rhombohedral Au6Pd (#166), (10-11) facet / r2SCAN / work function 5.15 eV
tetragonal Al4Ga4Mg5 (#87), (100) facet, 7.7 Å thick film / PBEsol / work function 3.82 eV